First-principles data

According to the study of a defect in HSE06 (on r2SCAN's structures), F_O in K4SnO4 (#2) has a defect acceptor charge transition level (CTL) relative to EV from the HSE06 hybrid functional of 3.26 eV, a HSE06 depth of the defect's deepest level from the nearer band edge of 0.75 eV and a donor ionisation energy E_CBM − ED from the HSE06 hybrid functional of 0.75 eV.